{"compound": "orthorhombic AuTe2I", "space_group": "Pmma, No. 51", "method": "r²SCAN+D4", "total magnetic moment [μB per formula unit]": 0.00}
{"compound": "trigonal ReSnS3Se", "space_group": "P3m1, No. 156", "method": "RPBE", "remark": "another spin order may be lower", "magnetic moment [μB per formula unit]": 0.89}